Calculated properties

| compound | space group | functional | result |
|---|---|---|---|
| AuCu3-type LuPt3 | - | r2SCAN | volume of the unit cell (Z = 1) 67.32 Å³ |
| beta-Sn | - | r2SCAN | unit cell volume (4 atoms) 110.3 Å³; volume per atom 27.57 Å³ |
| W2CoAg | Pmm2, no. 25 | MACE-MPA-0 (machine-learned potential) | unit cell volume (Z = 1) 59.48 Å³ |
| Nb3W13 | Amm2 | MACE-MPA-0 (machine-learned potential) | conventional cell volume 524.8 Å³; number of atoms in the cell 32 |
| InBO3 | P-62c, no. 190 | r2SCAN | unit cell volume 108.1 Å³; number of atoms in the cell 10; volume per atom 10.81 Å³ |
| Ag3Bi4AuCr16O56 | I4 | r2SCAN | volume of the conventional unit cell 2339 Å³; number of atoms in the cell 160 |
| Cl | Fmmm | HSE06+D3 | unit cell volume (8 atoms) 271.9 Å³ |
| Ga2GeS | I-42d, no. 122 | r2SCAN | cell volume V 353.0 Å³; number of formula units Z 4 |
| L21 HfNi2Ga | - | PBEsol | unit-cell volume (16 atoms) 215.3 Å³ |
| Li2HfO3 | C2/m, no. 12 | PBE | conventional cell volume (Z = 4) 250.1 Å³ |
| RuW7Si16O48 | C2, no. 5 | r2SCAN+U | conventional cell volume (Z = 2) 1754 Å³ |
| Mn3Co2Ge5 | C2 | r2SCAN | volume of the conventional unit cell (Z = 6) 855.0 Å³ |
| CsBaTaWO6 | F-43m, no. 216 | r2SCAN | volume of the unit cell (40 atoms) 542.4 Å³ |
| La4O5 | P-3m1 | r2SCAN | volume of the unit cell (Z = 1) 176.0 Å³ |
| Li2TlPO4 | I-42m | SevenNet-l3i5+D3(BJ) (machine-learned potential) | unit cell volume (16 atoms) 202.7 Å³ |
| Nb2Sb3S4Cl | P-6m2, no. 187 | vdW-DF-cx | conventional cell volume 214.8 Å³; number of atoms in the cell 10 |
| NaSr3PbB3N6 | R-3m | r2SCAN | volume of the unit cell (hexagonal axes, 42 atoms) 644.4 Å³ |
| Na2O | P42/mnm, no. 136 | r2SCAN | unit cell volume 98.04 Å³; number of atoms in the cell 6 |
| Ni2MnGeO6 | P63/mcm, no. 193 | r2SCAN+U | cell volume 211.0 Å³; number of formula units Z 2 |
| ZrMoN2 | P-6m2, no. 187 | SevenNet-0 (machine-learned potential) | volume of the conventional unit cell 43.79 Å³; number of formula units Z 1 |
| Ga2AlPAs2 | Cm, no. 8 | PET-OMat-S (machine-learned potential) | cell volume V 272.5 Å³; number of atoms in the cell 12 |
| LaYBeSiO6 | P4/nmm, no. 129 | HSE06 | volume of the unit cell 193.4 Å³; number of atoms in the cell 20 |
| Ti2PtAs2 | P63/mmc | r2SCAN | unit-cell volume 171.7 Å³; number of atoms in the cell 10; volume per atom 17.17 Å³ |
| Lu5Ge3 | P63/mcm, no. 193 | OFR2 | unit cell volume (16 atoms) 357.0 Å³; volume per atom 22.31 Å³ |
| LaSO | Cmce, no. 64 | MACE-MPA-0 (machine-learned potential) | conventional cell volume (Z = 8) 471.6 Å³; volume per atom 19.65 Å³ |
| CaYCu2Ge2 | P-3m1 | HSEsol | volume of the unit cell 115.0 Å³; number of atoms in the cell 6 |
| TiTaVB6 | P-6m2, no. 187 | r2SCAN | unit-cell volume (Z = 1) 76.77 Å³; volume per atom 8.530 Å³ |
| MgCdS2 | Pna21, no. 33 | PET-OMAD-S (machine-learned potential) | unit cell volume 377.4 Å³; number of formula units Z 4 |
| cubic antiperovskite Ca3AuN | - | r2SCAN+rVV10 | cell volume V 109.5 Å³; number of atoms in the cell 5 |
| Zn2GaSe3Br | P1, no. 1 | r2SCAN+rVV10 | conventional cell volume 342.2 Å³; number of atoms in the cell 14 |
| delta-WN | - | PBEsol | unit cell volume (2 atoms) 20.20 Å³ |
| LaCu2O4 | C2/c, no. 15 | r2SCAN+U | volume of the unit cell 337.7 Å³; number of formula units Z 4; volume per atom 12.06 Å³ |